When ZrMoN2 (space group P4/mmm) is calculated with GGA-PBEsol, the cell volume (4 atoms) is 43.30 Å³ and the volume per atom is 10.82 Å³.
When Al2AgNaSe4 (space group I-4) is calculated with GGA-PBEsol, the cell volume is 401.9 Å³ and the number of formula units Z is 2.
When CrCuF8 (space group Cmcm) is calculated with r2SCAN+U+rVV10, the cell volume (Z = 8) is 1110 Å³.
We ran SevenNet-l3i5 (machine-learned potential) on Al2GeO (space group I-42d) and found that its cell volume (16 atoms) is 223.9 Å³.
When NbTaMo2As6 (space group Cm) is calculated with MACE-MPA-0 (machine-learned potential), the cell volume is 365.7 Å³ and the number of formula units Z is 2.
When Ga7AlTe8 (space group P3m1) is calculated with rVV10, the cell volume (16 atoms) is 506.7 Å³.
When Fe9Co2Ni (space group P4/mmm) is calculated with GGA-PBEsol, the cell volume (12 atoms) is 132.3 Å³ and the volume per atom is 11.03 Å³.
When BaGeCO (space group P3m1) is calculated with r²SCAN, the cell volume (4 atoms) is 82.74 Å³ and the volume per atom is 20.68 Å³.